[PBEsol] TlGaBi2 in P4/mmm: volume of the unit cell (4 atoms) = 110.6 Å³
[r2SCAN] CaTh(PO4)2 in P-1: volume of the conventional unit cell (24 atoms) = 287.5 Å³
[r2SCAN+U] Tl3MoF6 in P21/c: conventional cell volume = 387.4 Å³, number of atoms in the cell = 20
[HSE06] TaNbMo8 in P-1: volume of the unit cell (10 atoms) = 158.3 Å³
[PET-OMAD-S (machine-learned potential)] SrSnN in P4/nmm: unit cell volume (Z = 2) = 123.2 Å³
[r2SCAN] Ni6In2Sn4BiSb in P1: unit-cell volume = 253.3 Å³, number of formula units Z = 1
[SevenNet-l3i5 (machine-learned potential)] Sr2AgAuNi2Si4 in C222: unit-cell volume = 370.0 Å³, number of formula units Z = 2
[r2SCAN] Ti3AlGeSi4 in I41/amd: cell volume V (72 atoms) = 1057 Å³, volume per atom = 14.68 Å³
[revTPSS] Zr3MnO in Pm-3m: unit cell volume = 85.99 Å³, number of formula units Z = 1
[PBEsol] Nd2PtSi3 in Fmmm: volume of the unit cell (Z = 8) = 978.2 Å³
[PET-OMat-S (machine-learned potential)] TaMoGa in I4mm: unit-cell volume (6 atoms) = 98.74 Å³
[PBEsol] In2Al2PSb3 in P3m1: cell volume (8 atoms) = 235.4 Å³
[r2SCAN] Y2IrO5 in P-4m2: unit cell volume = 822.4 Å³, number of formula units Z = 8
[vdW-DF-cx] Cd2BeS2Te in P3m1: volume of the conventional unit cell (6 atoms) = 145.5 Å³
[PET-OMAD-S (machine-learned potential)] InPO4 in I41/amd: cell volume V (24 atoms) = 265.9 Å³, volume per atom = 11.08 Å³
[PBEsol] Cu7GaAl4 in P-1: unit cell volume = 151.7 Å³, number of atoms in the cell = 12, volume per atom = 12.64 Å³